Calculated properties

With r²SCAN, we obtain for AsCeOZn (P4/nmm) an energy above hull (E_hull) of 0.0 meV per atom, an atomisation energy per atom of 4.82 eV/atom, a density of states at the Fermi level of 0.07 per eV per atom, an unrenormalized Sommerfeld coefficient γ_0 of 0.60 mJ/(mol K²) and a crystal density of 6.64 g/cm3.

Calculations on Au2Si2Ti5 (Cmce) with r²SCAN yield an energy above hull (E_hull) of 87 meV per atom, an atomisation energy per atom of 4.98 eV/atom, a density of states at the Fermi level of 0.78 per eV per atom, an unrenormalized Sommerfeld coefficient γ_0 of 16.56 mJ/(mol K²), a crystal density of 7.74 g/cm3 and an energy of formation including the spin-orbit interaction of -0.603 eV/atom.